Simulation summary

## Co$_3$YSi$_2$ [Imma]
r²SCAN results
unit cell volume: 319.0 Å³
number of formula units Z: 4

## PdSeCl [C2/m]
r2SCAN+rVV10 results
unit cell volume: 267.0 Å³
number of atoms in the cell: 12
volume per atom: 22.25 Å³